| Crystal | Space group | experiment | Functional | Remark | E_form [eV/atom] |
|---|---|---|---|---|---|
| monoclinic ThB₂O₅ | P2₁/c | - | r²SCAN | - | -3.2 |
| rhombohedral Te₄O₉ | R3̄ | - | r²SCAN | - | -1.0 |
| C11b Zr₂Pd | - | - | r²SCAN | - | -0.5 |
| hexagonal LaRu | P6₃/mmc | - | r²SCAN | - | -0.2 |
| hexagonal PuHSe | P6̄m2 | - | r²SCAN | - | -1.4 |
| hexagonal indium sesquioxide | P6₃/mmc | In2O3 (Ia-3): formation enthalpy = -222.47 kcal/mol (298 K) | MACE-MPA-0 (machine-learned potential) | - | -1.7 |
| hexagonal La₄MgSi₃O₁₃ | P6₃ | - | r²SCAN | - | -3.5 |
| D019 PuGa₃ | - | - | r²SCAN | - | -0.5 |
| Ba2RuOF6 | Cc | - | r²SCAN | - | -3.2 |
| Ti2NbV2B6 | Cmmm | - | r²SCAN | - | -0.9 |
| SrZrO3 | Pnma | formation enthalpy = -1767.3 kJ/mol (298 K) | r²SCAN+rVV10 | - | -3.7 |
| BaSm2Ti4O12 | Pm | - | RPBE | - | -3.0 |
| Mg2Ge2As3P | C2 | - | r²SCAN | - | -0.4 |
| monoclinic RbCu₂AgTeSe | Cm | - | HSE | - | -0.5 |
| orthorhombic Ag₂Nb(S₂)(P₂S₆) | Pnma | - | r²SCAN+D3 | - | -0.5 |
| rhombohedral NiAgCu₅ | R3m | - | rVV10 | doubtful: it includes the strain energy of another functional's geometry | 0.1 |
| tetragonal Mg₅InAl₂ | I4/mcm | - | r²SCAN | - | 0.0 |
| Fe3Co | P4/mmm | - | r²SCAN | - | -0.1 |
| trigonal Tl₂UO₆ | P321 | - | r²SCAN | - | -1.8 |
| C20H10F2N2O2 | P21/c | - | r²SCAN+rVV10 | - | -0.2 |
| MgAl3Sc2Cd2 | Immm | - | LAK | doubtful: it includes the strain energy of another functional's geometry | -0.2 |
| orthorhombic Ca₄TiSiO₈ | Cmmm | - | HSE | - | -3.1 |
| tetragonal Y₂Cr₂O₇ | I4₁/a | - | r²SCAN+U | - | -3.0 |
| rhombohedral Hf₃Cu₂Zn₇ | R3̄m | - | r²SCAN | - | -0.2 |